monoclinic indium disilicate [C2/m], N_O defect, Wyckoff 8j, x = 0.23, y = 0.16, z = 0.22 by r2SCAN with HSE06 band edges (remark: further charges may be stable) => FWHM at 300 K of the luminescence from hole capture by a centre of charge -1 0.71 eV
orthorhombic Nd2ThS5 [Pnma] by r2SCAN shifted to the HSE06 gap (remark: 4f levels left out) => computed absorption onset relative to the band gap 0.47 eV, direct absorption onset at α = 10 μm⁻¹ 3.63 eV, direct contribution to the absorption coefficient at 589 nm 0.00 per μm, maximum theoretical PV efficiency for a 0.5-micrometer-thick absorber (direct absorption only) 9.3 %
orthorhombic BaGa4O7 [Pmn21], K_Ba defect by DD-RSH-CAM (remark: further charges may be stable) => acceptor level (1-/0) above E_v 2.47 eV, acceptor level (1-/0) below E_c 4.02 eV
monoclinic Ca2LaAu3 [P21/m], partner: MgO(001) by r2SCAN+rVV10 => work of adhesion W_ad on MgO(001) (r2SCAN+rVV10) 0.57 J/m²